DFT results

1. TaNb2MoCo8 (space group P3m1, trigonal): rev-vdW-DF2 (remark: another spin order may be lower) net magnetic moment 1.43 μB/formula unit